When VAg3Se4 (P-43m, #215) is calculated with r2SCAN+rVV10, the conduction-band effective mass is 4.80 m_0. We ran r2SCAN+U on Li2GeVO5 (P4/nmm, #129) and found that its conduction-band effective mass is 3.50 m_0. We ran TM on ZnCd5STe5 (P3m1, #156) and found that its conduction-band effective mass is 0.10 m_0. We ran r²SCAN on CaBaOS (P63mc, #186) and found that its conduction-band effective mass is 0.38 m_0. We ran r2SCAN+U on MnCo3O8 (P63mc, #186) and found that its conduction-band effective mass is 12.00 m_0. When TlTeS3 (C2/m, #12) is calculated with r2SCAN+rVV10, the conduction-band effective mass is 0.44 m_0. We ran r²SCAN on Zr3N4 (Fd-3m) and found that its conduction-band effective mass is 0.34 m_0. When RhTiLiGe (F-43m, #216) is calculated with WC, the conduction-band effective mass is 0.79 m_0. We ran r2SCAN+rVV10 on ZrMo2O8 (P-3m1) and found that its conduction-band effective mass is 0.99 m_0. We ran GGA-PBEsol on chalcopyrite zinc germanium phosphide (-0.5% biaxial strain in the (110) plane) and found that its conduction-band effective mass is 0.35 m_0. When CaTeO3 (Pca21) is calculated with r2SCAN+rVV10, the conduction-band effective mass is 2.20 m_0. When B3N2P (Fmm2, #42) is calculated with vdW-DF, the conduction-band effective mass is 0.47 m_0. We ran r²SCAN on Cu2SiSeS2 (Cc, #9) and found that its conduction-band effective mass is 0.22 m_0. When TlPTeO5 (P-1, #2) is calculated with r²SCAN, the conduction-band effective mass is 1.00 m_0. We ran r2SCAN+U on Mo2FeTlO8 (Pnma, #62) and found that its conduction-band effective mass is 21.00 m_0. We ran r²SCAN on TaCu3S2Te2 (Cmm2, #35) and found that its conduction-band effective mass is 0.97 m_0.